Calculated properties

At the r2SCAN meta-GGA level, tetragonal SrIn$_{5}$Al (space group P4/mmm) shows an unscreened Drude plasma energy of 6.33 eV, a lowest unscreened intraband plasma energy over electric-field directions of 6.12 eV, a lowest plasmon energy ħω_pl of 11.30 eV, a −ε′/ε″ (633 nm) of 1.2, a fraction of incident sunlight absorbed by an opaque specimen of 21 % and a visible light transmission (VLT) through a 10 nm film of 23 %.
According to r2SCAN meta-GGA, tetragonal Mn$_{5}$Co (space group P4/mmm) has an unscreened Drude plasma energy of 4.14 eV, a lowest unscreened intraband plasma energy over electric-field directions of 2.90 eV, a lowest plasmon energy ħω_pl of 14.46 eV, a fraction of incident sunlight absorbed by an opaque specimen of 46 %, a visible light transmission (VLT) through a 10 nm film of 28 % and a hyperbolic window width of 0.00 eV.